tetragonal TiV5C4 (titanium vanadium carbide) [No. 83] | PBEsol | cell volume V: 92.46 Å³ | number of formula units Z: 1
Sn7S5Se2 [C2/m] | r2SCAN+rVV10 | volume of the unit cell: 696.9 Å³ | number of formula units Z: 2
rhombohedral Y-Ni-Al-Sn compound YNiAl4Sn2 [No. 166] | PBEsol | unit cell volume (hexagonal axes): 495.3 Å³ | number of atoms in the cell: 24 | volume per atom: 20.64 Å³
orthorhombic Ca2CdSb (calcium cadmium antimonide) [No. 38] | LAK | cell volume V (Z = 2): 249.9 Å³ | volume per atom: 31.24 Å³
rhombohedral In2Ga2SbAs3 [No. 160] | PET-OMat-S (machine-learned potential) | cell volume V (hexagonal axes): 681.0 Å³ | number of formula units Z: 3
ceria (CeO2) [Fm-3m] | r2SCAN+D3(BJ) | unit cell volume: 159.6 Å³ | number of atoms in the cell: 12
monoclinic CuNi2F6 (copper nickel fluoride) [No. 12] | r2SCAN+U | unit cell volume (Z = 6): 610.7 Å³
orthorhombic AlSeCl [No. 59] | HSE06+D3 | unit cell volume (6 atoms): 132.1 Å³
tetragonal Lu-Pd-Au compound LuPd2Au [No. 119] | r2SCAN | volume of the unit cell: 138.7 Å³ | number of formula units Z: 2
tetragonal La-Y-Al compound La2YAl [No. 123] | r2SCAN | conventional cell volume (4 atoms): 119.2 Å³
tetragonal Sr-Cu-In compound SrCu2In2 [No. 139] | LDA | cell volume V: 206.8 Å³ | number of formula units Z: 2 | volume per atom: 20.68 Å³
orthorhombic aluminium oxyhydroxide [No. 24] | PBE | unit cell volume: 224.2 Å³ | number of atoms in the cell: 16 | volume per atom: 14.01 Å³
Tl2CdGeO4 [I-4] | HSE06 (remark: doubtful: it relaxed to a cell whose proportions differ from the given one's by over 8%) | unit cell volume: 288.0 Å³ | number of formula units Z: 2 | volume per atom: 18.00 Å³
Ca2CoVO6 [Cm] | PBE+U | unit cell volume: 244.8 Å³ | number of atoms in the cell: 20
cubic LuMn6Se8 (lutetium manganese selenide) [No. 225] | PET-OMat-S (machine-learned potential) (remark: not the ground state) | cell volume V (Z = 4): 1784 Å³
orthorhombic CsBi2CuS4 (cesium bismuth copper sulfide) [No. 36] | r2SCANh | conventional cell volume: 867.5 Å³ | number of atoms in the cell: 32
double perovskite strontium gallium tantalate [No. 225] | PBE | unit cell volume: 507.4 Å³ | number of atoms in the cell: 40
orthorhombic WTiMo2Te8 (tungsten titanium molybdenum telluride) [No. 44] | r2SCAN+rVV10 | cell volume V: 627.3 Å³ | number of atoms in the cell: 24
hexagonal Zr6Al2P (zirconium aluminum phosphide) [No. 189] | N12 | unit-cell volume (9 atoms): 179.4 Å³
orthorhombic BaBi(SeO3)2Cl [No. 36] | r2SCAN | conventional cell volume: 737.9 Å³ | number of formula units Z: 4 | volume per atom: 16.77 Å³
rhombohedral Sr3Ce(CO3)3(PO4) [No. 160] | r2SCAN+U | volume of the unit cell (hexagonal axes): 812.7 Å³ | number of formula units Z: 3
hexagonal chromium(II) sulfide [No. 194] | vdW-DF2 (remark: not the ground state) | unit cell volume (4 atoms): 67.67 Å³ | volume per atom: 16.92 Å³
PbZnIn2Br6 [R-3] | r2SCAN+rVV10 | conventional cell volume (hexagonal axes): 957.6 Å³ | number of atoms in the cell: 30 | volume per atom: 31.92 Å³
trigonal FrKAg2Te2 (francium potassium silver telluride) [No. 164] | PET-MAD-S 1.6 (machine-learned potential) | unit cell volume (Z = 1): 213.9 Å³ | volume per atom: 35.65 Å³